First-principles data

Crystal & Method & Work of separation [J/m²] & Shortest distance across [Å] & Interface dipole [eV] \\
\hline
film of KCl(110) [Fm$\bar{3}$m] on SnO$_{2}$(110) [P4$_{2}$/mnm], fit 3 & r²SCAN+rVV10 & 0.618 & 2.51 & -1.87 \\